Simulation summary

[r2SCAN meta-GGA] tetragonal Sc₂WRu₅B₂ in P4/mbm, No. 127: interband ε2 (0.5 eV) = 28, interband ε2 (0.75 eV) = 33, interband ε2 (1 eV) = 22, interband ε2 (1.25 eV) = 17, interband ε2 (1.5 eV) = 18, interband ε2 (2 eV) = 27
[r2SCAN meta-GGA] Mn2PdS4 in Fd-3m: interband ε2 (3 eV) = 11, interband ε2 (5 eV) = 4.9
[r2SCAN meta-GGA] orthorhombic ScCoSi₂ in Cmcm, No. 63: interband ε2 (0.5 eV) = 17, interband ε2 (0.75 eV) = 22, interband ε2 (1 eV) = 24, interband ε2 (1.25 eV) = 22, interband ε2 (1.5 eV) = 22, interband ε2 (2 eV) = 19
[r2SCAN meta-GGA] CaY2MgAu4 in R-3m: interband ε2 (3 eV) = 8.0, interband ε2 (5 eV) = 5.6
[r2SCAN meta-GGA] tetragonal ScAu₂ in I4/mmm, No. 139: interband ε2 (0.5 eV) = 8.3, interband ε2 (0.75 eV) = 7.2, interband ε2 (1 eV) = 7.6, interband ε2 (1.25 eV) = 11, interband ε2 (1.5 eV) = 13, interband ε2 (2 eV) = 20
[r2SCAN meta-GGA] tetragonal Mg₄Ag₁₅Al in P4/mmm, No. 123: interband ε2 (3 eV) = 6.2, interband ε2 (5 eV) = 3.4
[r2SCAN meta-GGA] orthorhombic ZrCuIn in Cmcm, No. 63: interband ε2 (3 eV) = 17, interband ε2 (5 eV) = 11
[r2SCAN meta-GGA] tetragonal Sc₂MnSi₂ in P4/mbm, No. 127: interband ε2 (3 eV) = 11, interband ε2 (5 eV) = 8.9